Calculated properties

With r2SCAN+rVV10, we obtain for CdPb<sub>2</sub>I<sub>6</sub> (#162) a mean on-site interatomic force constant (IFC) for Pb of 56 N/m, a mean on-site interatomic force constant (IFC) for Cd of 44 N/m and a mean on-site interatomic force constant (IFC) for I of 44 N/m.

Calculations on RhCrGeO<sub>6</sub> (#102) with r2SCAN+U yield a mean on-site interatomic force constant (IFC) for Cr of 371 N/m, a mean on-site interatomic force constant (IFC) for Rh of 608 N/m, a mean on-site interatomic force constant (IFC) for Ge of 323 N/m and a mean on-site interatomic force constant (IFC) for O of 262 N/m.

Calculations on VNi<sub>2</sub>AgS<sub>4</sub> (#111) with DFT (r2SCAN) yield a mean on-site interatomic force constant (IFC) for Ag of 59 N/m, a mean on-site interatomic force constant (IFC) for Ni of 126 N/m, a mean on-site interatomic force constant (IFC) for V of 319 N/m and a mean on-site interatomic force constant (IFC) for S of 160 N/m.

With r2SCAN+rVV10, we obtain for NiS<sub>6</sub>F<sub>2</sub> (#12) a mean on-site interatomic force constant (IFC) for Ni of 304 N/m, a mean on-site interatomic force constant (IFC) for S of 170 N/m and a mean on-site interatomic force constant (IFC) for F of 125 N/m.

With r2SCAN+rVV10, we obtain for HfS<sub>2</sub> (#166) a mean on-site interatomic force constant (IFC) for Hf of 189 N/m and a mean on-site interatomic force constant (IFC) for S of 139 N/m.

With DFT (r2SCAN), we obtain for NdBO<sub>3</sub> (#2) a mean on-site interatomic force constant (IFC) for Nd of 226 N/m, a mean on-site interatomic force constant (IFC) for B of 616 N/m and a mean on-site interatomic force constant (IFC) for O of 309 N/m.

Calculations on TiPbO<sub>3</sub> (#13) with DFT (r2SCAN) yield a mean on-site interatomic force constant (IFC) for Pb of 132 N/m, a mean on-site interatomic force constant (IFC) for Ti of 541 N/m and a mean on-site interatomic force constant (IFC) for O of 194 N/m.

Calculations on the zirconium iron platinum antimonide Zr2FePtSb2 (#122) with DFT (r2SCAN) yield a mean on-site interatomic force constant (IFC) for Zr of 193 N/m, a mean on-site interatomic force constant (IFC) for Fe of 172 N/m, a mean on-site interatomic force constant (IFC) for Pt of 184 N/m and a mean on-site interatomic force constant (IFC) for Sb of 181 N/m.

Calculations on Mn<sub>2</sub>P<sub>2</sub>O<sub>7</sub> (#14) with r2SCAN+U yield a mean on-site interatomic force constant (IFC) for Mn of 136 N/m, a mean on-site interatomic force constant (IFC) for P of 1003 N/m and a mean on-site interatomic force constant (IFC) for O of 354 N/m.

Calculations on nickel(II) hexafluorosilicate (R-3) with r2SCAN+U yield a mean on-site interatomic force constant (IFC) for Ni of 222 N/m, a mean on-site interatomic force constant (IFC) for Si of 617 N/m and a mean on-site interatomic force constant (IFC) for F of 198 N/m.

Calculations on SrCo<sub>2</sub>As<sub>2</sub>O<sub>8</sub> (#2) with r2SCAN+U yield a mean on-site interatomic force constant (IFC) for Sr of 96 N/m, a mean on-site interatomic force constant (IFC) for Co of 174 N/m, a mean on-site interatomic force constant (IFC) for As of 775 N/m and a mean on-site interatomic force constant (IFC) for O of 255 N/m.

With DFT (r2SCAN), we obtain for PbBaGeO<sub>4</sub> (#19) a mean on-site interatomic force constant (IFC) for Ba of 107 N/m, a mean on-site interatomic force constant (IFC) for Pb of 136 N/m, a mean on-site interatomic force constant (IFC) for Ge of 559 N/m and a mean on-site interatomic force constant (IFC) for O of 196 N/m.

With DFT (r2SCAN), we obtain for Zn<sub>2</sub>MgF<sub>6</sub> (#162) a mean on-site interatomic force constant (IFC) for Mg of 163 N/m, a mean on-site interatomic force constant (IFC) for Zn of 185 N/m and a mean on-site interatomic force constant (IFC) for F of 114 N/m.

Calculations on Pb2As3O6Cl (Pnma) with r2SCAN+rVV10 yield a mean on-site interatomic force constant (IFC) for Pb of 100 N/m, a mean on-site interatomic force constant (IFC) for As of 378 N/m, a mean on-site interatomic force constant (IFC) for O of 207 N/m and a mean on-site interatomic force constant (IFC) for Cl of 31 N/m.

Calculations on ZnMgO<sub>2</sub> (#156) with DFT (r2SCAN) yield a mean on-site interatomic force constant (IFC) for Mg of 181 N/m, a mean on-site interatomic force constant (IFC) for Zn of 179 N/m and a mean on-site interatomic force constant (IFC) for O of 198 N/m.

Calculations on MgNi2O4 (I41/amd) with r2SCAN+U yield a mean on-site interatomic force constant (IFC) for Mg of 196 N/m, a mean on-site interatomic force constant (IFC) for Ni of 404 N/m and a mean on-site interatomic force constant (IFC) for O of 224 N/m.